Calculated properties

Task: estimate the r2SCAN+rVV10 with independent particles and HSE06's gap, at long wavelengths result for Rb2AgScCl6 (space group Fm-3m).
Answer: long-wavelength birefringence in the independent-particle approximation 0.000 and index of refraction n(λ → ∞) at the independent-particle level 1.76

Q: What does r2SCAN+rVV10 with independent particles and HSE06's gap, at long wavelengths give for hexagonal AsBrHg3Se4 (space group #186)?
A: The long-wavelength birefringence in the independent-particle approximation is 0.350 and the index of refraction n(λ → ∞) at the independent-particle level is 2.84.

Q: What does r2SCAN with independent particles and HSE06's gap, at long wavelengths give for Sn3F8 (space group C2/m)?
A: The long-wavelength birefringence in the independent-particle approximation is 0.040 and the index of refraction n(λ → ∞) at the independent-particle level is 1.67.

Q: What does r2SCAN+rVV10 with independent particles and HSE06's gap, at long wavelengths give for Hg3Ta2O2F8 (space group P-1)?
A: The long-wavelength birefringence in the independent-particle approximation is 0.853 and the index of refraction n(λ → ∞) at the independent-particle level is 2.14.

Task: estimate the r2SCAN+rVV10 with independent particles and HSE06's gap, at long wavelengths result for KScO2 (space group R-3m).
Answer: long-wavelength birefringence in the independent-particle approximation 0.081 and index of refraction n(λ → ∞) at the independent-particle level 1.86

Q: What does r2SCAN+rVV10 with independent particles and HSE06's gap, at long wavelengths give for GeSe (space group Cmc21)?
A: The long-wavelength birefringence in the independent-particle approximation is 0.989 and the index of refraction n(λ → ∞) at the independent-particle level is 5.05.
In experiments on GeSe (Pnma), the refractive index is 4.25 (at 589 nm).

Q: What does r2SCAN+rVV10 with independent particles and HSE06's gap, at long wavelengths give for monoclinic Br2NbO (space group #5)?
A: The long-wavelength birefringence in the independent-particle approximation is 0.405 and the index of refraction n(λ → ∞) at the independent-particle level is 2.38.